First-principles data

diffusion Monte Carlo on cohesion (with LDA's fixed nodes, against r2SCAN) run on Sr2Si5N8 (Pmn21) finished: DMC correction to the cohesive energy = -0.03 eV atom⁻¹
diffusion Monte Carlo on cohesion (with LDA's fixed nodes, against r2SCAN+rVV10) run on MgBaSe2 (Pnma, #62) finished: DMC correction to the cohesive energy = -0.21 eV atom⁻¹
diffusion Monte Carlo on cohesion (with LDA's fixed nodes, against r2SCAN) run on boron oxyfluoride (Pnma, #62) finished: DMC correction to the cohesive energy = -0.01 eV atom⁻¹
diffusion Monte Carlo on cohesion (with LDA's fixed nodes, against r2SCAN) run on LiAsTeO6 (P-31c, #163) finished: DMC correction to the cohesive energy = -0.12 eV atom⁻¹
diffusion Monte Carlo on cohesion (with LDA's fixed nodes, against r2SCAN) run on Zr2N2Se (P6_3/mmc, #194) finished: DMC correction to the cohesive energy = 0.11 eV atom⁻¹